First-principles data

Task: estimate the r2SCAN result for Ga$_{3}$O$_{3}$(AsO$_{4}$) [R3m, rhombohedral].
Answer: isochoric heat capacity (50 K) 30 J/(mol K), isochoric heat capacity (100 K) 81 J/(mol K), isochoric heat capacity (200 K) 156 J/(mol K), isochoric heat capacity (298 K) 198 J/(mol K), isochoric heat capacity (600 K) 248 J/(mol K) and isochoric heat capacity (1000 K) 264 J/(mol K)

Q: What does r²SCAN+rVV10 give for Sc3HfSb4 [Cmmm]?
A: The energy above hull is 24 meV/atom, the cohesive energy is 4.80 eV/atom, the states at Fermi level is 0.28 per eV per atom, the unenhanced Sommerfeld coefficient is 5.36 mJ/(mol K²), the density is 6.71 g/cm³ and the formation energy with spin-orbit coupling is -0.987 eV/atom.

Task: estimate the r2SCAN result for LaRuIn$_{5}$ [P4/mmm, tetragonal].
Answer: energy above hull 3 meV/atom, cohesive energy 3.61 eV/atom, states at Fermi level 0.37 per eV per atom, unenhanced Sommerfeld coefficient 6.02 mJ/(mol K²) and density 7.96 g/cm³

Q: What does r2SCAN give for Mg$_{4}$IrPtGe$_{2}$ [P$\bar{6}$m2, hexagonal]?
A: The energy above hull is 0.0 meV/atom, the cohesive energy is 4.01 eV/atom, the states at Fermi level is 0.16 per eV per atom, the unenhanced Sommerfeld coefficient is 3.04 mJ/(mol K²), the density is 7.51 g/cm³ and the formation energy with spin-orbit coupling is -0.577 eV/atom.

Task: estimate the r2SCAN result for La2AuSn2 [C2/m].
Answer: energy above hull 36 meV/atom, cohesive energy 4.47 eV/atom, states at Fermi level 0.40 per eV per atom, unenhanced Sommerfeld coefficient 4.70 mJ/(mol K²), density 8.37 g/cm³ and formation energy with spin-orbit coupling -0.916 eV/atom

Q: What does PBEsol+DMFT give for the (11-20) surface of Co3PtPd [R3m] (5.3 Å film)?
A: The electronic heat capacity coefficient γ is 146.55 mJ/(mol K²).

Task: estimate the r2SCAN result for ZnGa$_{11}$ [P6/mmm, hexagonal].
Answer: energy above hull 162 meV/atom, cohesive energy 2.56 eV/atom, states at Fermi level 0.36 per eV per atom, unenhanced Sommerfeld coefficient 10.2 mJ/(mol K²) and density 6.45 g/cm³

Q: What does r²SCAN, quasi-harmonic to first order, at constant pressure, with the electrons' part, if any give for L21 Co$_{2}$ZrAl?
A: The heat capacity at constant pressure at 300 K by r2SCAN is 92.4 J/(mol K).

Task: estimate the r2SCAN result for CaAg$_{8}$Zn$_{4}$ [I4/mmm, tetragonal].
Answer: energy above hull 0.0 meV/atom, cohesive energy 2.52 eV/atom, states at Fermi level 0.33 per eV per atom, unenhanced Sommerfeld coefficient 10.1 mJ/(mol K²) and density 8.55 g/cm³

Task: estimate the PBEsol+DMFT result for VAl2Fe [Cmme].
Answer: electronic heat capacity coefficient γ 12.488 mJ/(mol K²)

Task: estimate the PBEsol result for rock-salt hafnium nitride (HfN) [Fm$\bar{3}$m, cubic].
Answer: mean linear thermal expansion coefficient at 300 K 6.038 10⁻⁶/K, mean Grüneisen parameter at 300 K 1.830, heat capacity at constant pressure at 300 K 40.02 J/(mol K) and entropy at 298.15 K 44.02 J/(mol K)
In the lab, HfN (Fm-3m) shows a linear thermal expansion coefficient of 6.9 10⁻⁶/K (fcc), a heat capacity of 39.4 J/(mol K) (298.15 K) and a standard entropy of 45 J/(mol K) (298 K).

Task: estimate the PBEsol+DMFT result for AgCu$_{4}$CoSn$_{2}$ [Pmm2, orthorhombic] (biaxially strained by -1% in the (010) plane).
Answer: electronic heat capacity coefficient γ 24.640 mJ/(mol K²)